Q: What does HSE06 give for monoclinic Ti2W3Ni in C2 (at 4 GPa)?
A: The calculated E_gap is 0.00 eV.